DFT results

r2SCAN+rVV10 predicts that Ba6BiP2I3 (space group C2/m) has an electric field gradient Vzz at Bi of 12.3 ×10²¹ V/m², an EFG asymmetry parameter η at the Bi site of 0.57, a magnitude of CQ(Bi) of 126 MHz, a position of the highest-frequency peak in the bismuth NQR spectrum of 20.4 MHz, an electric field gradient Vzz at P of 1.17 ×10²¹ V/m² and an EFG asymmetry parameter η at the P site of 0.53.
DFT (r2SCAN) predicts that monoclinic strontium hafnium fluoride (SrHfF₆) (space group P2₁/c) has an electric field gradient Vzz at Sr of 8.55 ×10²¹ V/m², an EFG asymmetry parameter η at the Sr site of 0.36, a magnitude of CQ(Sr) of 63.1 MHz, a position of the highest-frequency peak in the strontium NQR spectrum of 10.4 MHz, an electric field gradient Vzz at Hf of 17.4 ×10²¹ V/m² and an EFG asymmetry parameter η at the Hf site of 0.48.